Computed values

With PBE0, we obtain for NaBO₂ [R-3c, #167] a volume of the conventional unit cell (hexagonal axes) of 792.7 Å³ and a number of formula units Z of 18.
With r²SCAN, we obtain for MoTi₄ [I4/m, #87] a volume of the conventional unit cell (10 atoms) of 168.5 Å³ and a volume per atom of 16.85 Å³.
With Stillinger-Weber (force field), we obtain for Cd6S3TeSe2 [P31m] a volume of the conventional unit cell of 326.1 Å³ and a number of formula units Z of 1.
Calculations on In₂SrBa₂O₆ [C2/c, #15] with HSE06 yield a volume of the conventional unit cell of 705.8 Å³, a number of formula units Z of 4 and a volume per atom of 16.04 Å³.
Calculations on SrB2Cl8 [C2/c] with r2SCAN+rVV10 yield a volume of the conventional unit cell of 1075 Å³ and a number of atoms in the cell of 44.
Calculations on HfZnP [P3] with r2SCAN+rVV10 yield a volume of the conventional unit cell of 1233 Å³, a number of atoms in the cell of 72 and a volume per atom of 17.12 Å³.
With r²SCAN, we obtain for CuAgCs₂Te₂ [P-6m2, #187] a volume of the conventional unit cell of 216.2 Å³ and a number of atoms in the cell of 6.
Calculations on CH₇N₇O₄ [Pc, #7] with PET-OMAD-S+D3(BJ) (machine-learned potential) yield a volume of the conventional unit cell of 337.1 Å³, a number of formula units Z of 2 and a volume per atom of 8.870 Å³.
With r²SCAN, we obtain for Cu₂TlKF₆ [Fm-3m, #225] a volume of the conventional unit cell (Z = 4) of 532.0 Å³ and a volume per atom of 13.30 Å³.
Calculations on Sn₅Co₂La₄ [C2/m, #12] with r²SCAN yield a volume of the conventional unit cell (Z = 2) of 590.3 Å³ and a volume per atom of 26.83 Å³.
Calculations on NaHSe [R3m] with optPBE-vdW yield a volume of the conventional unit cell (hexagonal axes, 9 atoms) of 178.6 Å³.
Calculations on CuLaSb₂O₇Cl [P4/mmm, #123] with SevenNet-l3i5 (machine-learned potential) yield a volume of the conventional unit cell (Z = 1) of 181.8 Å³ and a volume per atom of 15.15 Å³.
Calculations on α-cristobalite GeO2 [P41212] with PET-OMAD-S+D3(BJ) (machine-learned potential) yield a volume of the conventional unit cell (Z = 4) of 166.9 Å³ and a volume per atom of 13.91 Å³.
Calculations on In3P2As [P3m1] with GFN1-xTB (tight binding) yield a volume of the conventional unit cell (Z = 1) of 162.2 Å³.
Calculations on PdLaCa [Cmcm, #63] with SevenNet-l3i5 (machine-learned potential) yield a volume of the conventional unit cell of 374.0 Å³ and a number of atoms in the cell of 12.
With MS-PBEl, we obtain for CSi₃ [R3m, #160] a volume of the conventional unit cell (hexagonal axes) of 178.0 Å³, a number of atoms in the cell of 12 and a volume per atom of 14.84 Å³.